First-principles data

* tetragonal tungsten nickel silicide (WNi2Si2) [I4/mmm, tetragonal]: TM unit cell volume 122.0 Å³, number of formula units Z 2
* Cd2SSe [P63mc]: Stillinger-Weber (force field) unit cell volume 209.8 Å³, number of atoms in the cell 8, volume per atom 26.23 Å³
* Sr2GaTaO6 [Fm-3m]: PBEsol unit cell volume (Z = 4) 486.9 Å³
* monoclinic Ta3Cd intermetallic [C2/m, monoclinic]: r2SCAN unit cell volume (16 atoms) 297.6 Å³